Calculations on a (010)-oriented surface of LaNiInH$_{2}$ (space group Amm2) with RPBE (remark: on (010), nearest to In and Ni) yield a barrier to splitting gaseous N2 in RPBE of 0.94 eV, a transition-state energy for splitting N2 in RPBE of 0.94 eV and an energy of N2's fragments side by side in RPBE of -0.61 eV.
With RPBE, we obtain for a (101)-oriented surface of CaNiSi (space group Pnma) (remark: on (101), next to Ca, Ni and Si) a barrier to splitting gaseous N2 in RPBE of 0.97 eV, a barrier to splitting adsorbed N2 in RPBE of 1.20 eV, a transition-state energy for splitting N2 in RPBE of 0.97 eV and an energy of N2's fragments side by side in RPBE of -0.61 eV.